First-principles data

Formula; Space group; System; Theory; Result
SrRu2O6; P-31m; evaluated at temperature T = 600 K; r²SCAN; "median velocity of phonons carrying heat along the best-conducting direction 2.2 km/s; median relaxation time τ of the heat carriers in the direction of maximum thermal conductivity 3.6 ps"
EuB2O4; Pbcn; evaluated at temperature T = 300 K; r²SCAN; "median v_g (heat carriers) 4.0 km/s; median lifetime of heat-carrying phonons 1.6 ps"
CuCrHfS4; Cm; evaluated at temperature T = 300 K; r²SCAN; "median velocity of phonons carrying heat along the best-conducting direction 2.0 km/s; median relaxation time τ of the heat carriers in the direction of maximum thermal conductivity 19 ps"
InIrSe3; C2/m; evaluated at temperature T = 600 K; r²SCAN; "median phonon group velocity (heat-carrying modes, minimum-κ direction) 1.1 km/s; τ_median of heat carriers along the axis of smallest κ 28 ps"